Calculated properties

| Crystal | Symmetry | System | observed | Method | Result |
|---|---|---|---|---|---|
| LiLuO2 | I41/amd | temperature: 300 | - | self-consistent phonons (a learned potential corrected by PBEsol, on DFT's structure as the potential relaxed it when warm) | SCPH phonon entropy at room temperature using a machine-learned potential corrected to PBEsol 87.6 J/(mol K); SCPH phonon stabilisation temperature with an interatomic potential corrected to PBEsol 0.0 K |
| trigonal K2SrCu | P-3m1 | temperature: 300 | - | self-consistent phonons (a learned potential corrected by PBEsol, on DFT's structure as the potential relaxed it when warm) | SCPH phonon entropy at room temperature using a machine-learned potential corrected to PBEsol 205.2 J/(mol K) |
| orthorhombic KCdI3 | Cmcm | temperature: 300 | - | self-consistent phonons (a learned potential corrected by PBEsol, on DFT's structure as the potential relaxed it when warm) | SCPH phonon entropy at room temperature using a machine-learned potential corrected to PBEsol 266.5 J/(mol K); SCPH phonon stabilisation temperature with an interatomic potential corrected to PBEsol 0.0 K |
| cubic CaLu2O4 | Fd-3m | temperature: 300 | - | self-consistent phonons (a learned potential corrected by PBEsol, on DFT's structure as the potential relaxed it when warm) | SCPH phonon entropy at room temperature using a machine-learned potential corrected to PBEsol 154.0 J/(mol K); SCPH phonon stabilisation temperature with an interatomic potential corrected to PBEsol 0.0 K |
| tetragonal RhZn2 | I4/mmm | temperature: 300 | - | self-consistent phonons (a learned potential corrected by PBEsol, on DFT's structure as the potential relaxed it when warm) | SCPH phonon entropy at room temperature using a machine-learned potential corrected to PBEsol 103.5 J/(mol K); SCPH phonon stabilisation temperature with an interatomic potential corrected to PBEsol 0.0 K |
| tetragonal ScZrN2 | P4/mmm | temperature: 300 | - | self-consistent phonons (a learned potential corrected by PBEsol, on DFT's structure as the potential relaxed it when warm) | SCPH phonon entropy at room temperature using a machine-learned potential corrected to PBEsol 65.2 J/(mol K); SCPH phonon stabilisation temperature with an interatomic potential corrected to PBEsol 0.0 K |
| tetragonal Nb2RuH2 | I4/mmm | temperature: 300 | - | self-consistent phonons (a learned potential corrected by PBEsol, on DFT's structure as the potential relaxed it when warm) | SCPH phonon entropy at room temperature using a machine-learned potential corrected to PBEsol 109.5 J/(mol K) |
| IrSbS | Pmn21 | temperature: 300 | - | self-consistent phonons (a learned potential corrected by PBEsol, on DFT's structure as the potential relaxed it when warm) | SCPH phonon entropy at room temperature using a machine-learned potential corrected to PBEsol 85.8 J/(mol K); SCPH phonon stabilisation temperature with an interatomic potential corrected to PBEsol 0.0 K |
| BaZn2P2 | Pnma | temperature: 300 | - | self-consistent phonons (a learned potential corrected by PBEsol, on DFT's structure as the potential relaxed it when warm) | SCPH phonon entropy at room temperature using a machine-learned potential corrected to PBEsol 167.0 J/(mol K); SCPH phonon stabilisation temperature with an interatomic potential corrected to PBEsol 0.0 K |
| tetragonal PbBr2 | P42/mnm | temperature: 300 | PbBr2 (Pnma): standard entropy = 162 J/(mol K) (298 K) | self-consistent phonons (a learned potential corrected by PBEsol, on DFT's structure as the potential relaxed it when warm) | SCPH phonon entropy at room temperature using a machine-learned potential corrected to PBEsol 168.9 J/(mol K) |
| ZrO2 | Pnma | temperature: 300 | ZrO2 (phase not stated): standard entropy = 12 cal/(mol K) (298 K) | self-consistent phonons (a learned potential corrected by PBEsol, on DFT's structure as the potential relaxed it when warm) | SCPH phonon entropy at room temperature using a machine-learned potential corrected to PBEsol 51.0 J/(mol K); SCPH phonon stabilisation temperature with an interatomic potential corrected to PBEsol 0.0 K |